Simulation summary

NaVO3 [R-3, #148]
functional: r2SCAN
net moment per formula unit: 0.00 μB

orthorhombic LuNiO3
functional: HSE12
magnetic moment: 1.0 μB/formula unit